Simulation summary

According to r²SCAN, the (100) surface of Cu7Ag in P4/mmm (ending in Cu3Ag over 4 Cu and, on the other side, ending in 4 Cu over Cu3Ag) has a mean specific surface energy of 1.66 J/m^2 and a tensile surface stress averaged over both faces and all in-plane directions of 1.4 N/m. At the HSE level, interstitial O complexed with C on the Si site (O(i)–C(Si)) in 4H-SiC in P63mc, hexagonal (remark: C_Si–O_i(+1) can rearrange into a lower defect; C_Si–O_i can rearrange into a lower defect) shows a metastable trap level Et − Ev (+2/+1) of 0.10 eV and a metastable trap depth Ec − Et (+2/+1) of 3.04 eV. According to r2SCAN+SOC, monoclinic MnCo4Ni8 in C2/m, monoclinic has a MAE per unit volume of 0.33 MJ/m³, a magnetocrystalline anisotropy (MCA) of 0.022 meV per magnetic atom, a μ₀H_a of 0.60 T, a magnetic hardness parameter of 0.47, a theoretical limit of the magnetic energy product (BH)_max of 365 kJ/m³ and a spin-only magnetisation of 1.36 T. According to r2SCAN+U, La2NiGeO6 in C2/m has a C11 of 311 GPa, a C12 of 101 GPa, a C13 of 119 GPa, a C22 of 309 GPa, a C23 of 118 GPa and a C33 of 297 GPa. At the r²SCAN level, cubic Cs4CdU3O12 in Im-3m, cubic shows a conduction-band effective mass of 43.00 m_e. According to r²SCAN, RhPt2B in Cm has a density of states at the Fermi energy of 0.61 per eV per atom. At the r²SCAN level, C at the O position (C(O)) in a-Sr–Ti–O (20 at.% Sr, 20 at.% Ti and 60 at.% O) (mean over sites, Fermi level at the valence band's top, against graphite and O2 molecules) (remark: the same calculation in HSE06 failed its lab check; a learned potential made the glass) shows a formation energy of the +2 charge state of 3.27 eV, a formation energy of the +1 charge state of 5.41 eV, a formation energy of the 0 charge state of 7.91 eV, a formation energy of the -1 charge state of 10.63 eV and a formation energy of the -2 charge state of 13.22 eV. According to r²SCAN, Ti2PdCu in I4/mmm has a resistivity–mean free path product along the worst axis of 8.89 ×10⁻¹⁶ Ω m². At the r2SCAN and r2SCAN+rVV10 level, WMoS4 in P-6m2 shows a highest infrared-active longitudinal optical mode frequency of 473 cm^-1. According to GGA-PBEsol, orthorhombic ScIrGa2 in Cmcm, orthorhombic has a cell volume per atom of 16.4 A^3/atom. At the r²SCAN level, orthorhombic TiPt3Cu2 in Cmmm, orthorhombic shows a compression modulus of 221 GPa. At the r2SCAN+rVV10 level, monoclinic Sn3Te2Se in C2/c, monoclinic shows a mean Bader effective charge QB of Sn of 0.76 e, a mean Bader effective charge QB of Te of -0.69 e and a mean Bader effective charge QB of Se of -0.89 e.